[r2SCAN+rVV10] GeWO₅ [P1̄, No. 2]: volume of the conventional unit cell = 442.7 Å³, number of formula units Z = 6, volume per atom = 10.54 Å³
[DFT (r2SCAN)] SrI₂ [Pbca, No. 61]: cell volume V = 1025 Å³, number of atoms in the cell = 24
[DFT (PBE)] rock salt ZrC [Fm3̄m, No. 225]: cell volume (8 atoms) = 104.3 Å³
[r2SCAN+D3(BJ)] C₉H₈ClNO₃ [P1̄, No. 2]: volume of the unit cell (44 atoms) = 459.5 Å³
[r2SCAN+D3(BJ)] Al3PAs2 [P3m1]: volume of the conventional unit cell (Z = 1) = 131.1 Å³
[DFT (PBEsol)] Sc2AlN3 [Cmc21]: volume of the conventional unit cell = 290.9 Å³, number of atoms in the cell = 24
[DFT (r2SCAN)] α-PbO2-type SnO2 [Pbcn]: volume of the unit cell (12 atoms) = 143.1 Å³
[r2SCAN+rVV10] CuZrTe2 [P3m1]: unit cell volume (4 atoms) = 101.3 Å³
[r2SCAN+U] perovskite MnVO₃ [Pnma, No. 62]: unit-cell volume (20 atoms) = 200.0 Å³, volume per atom = 10.00 Å³
[DFT (r2SCAN)] NbAg [P4/nmm, No. 129]: unit cell volume (4 atoms) = 70.35 Å³
[DFT (r2SCAN)] LaNi₃PtB [P6/mmm, No. 191]: cell volume V = 165.8 Å³, number of formula units Z = 2
[PBE+D3(BJ)] WSeTe [P63mc]: cell volume V = 131.5 Å³, number of formula units Z = 2